Calculated properties

According to r2SCAN+D3, a-GeSbS (atomic ratio Ge:Sb:S = 18:22:60) (remark: a learned potential made the glass) has a formation energy per atom (ΔE_f) of -0.238 eV per atom.
At the r²SCAN level, amorphous Si77Ta23 oxynitride with 37% N (remark: a learned potential made the glass) shows a formation energy per atom (ΔE_f) of -2.106 eV per atom.
At the r²SCAN level, a-La–Si–O (19 at.% La, 17.5 at.% Si and 63.5 at.% O) (remark: a learned potential made the glass) shows a formation energy per atom (ΔE_f) of -3.383 eV per atom.
According to r2SCAN+D3, amorphous Ge32Sb11Te30.2Se26.8 (remark: a learned potential made the glass) has a formation energy per atom (ΔE_f) of -0.055 eV per atom.
According to r²SCAN, a-Si–Al–Ta–O (28 at.% Si, 4 at.% Al, 1.7 at.% Ta and 66.3 at.% O) (remark: a learned potential made the glass) has a formation energy per atom (ΔE_f) of -2.916 eV per atom.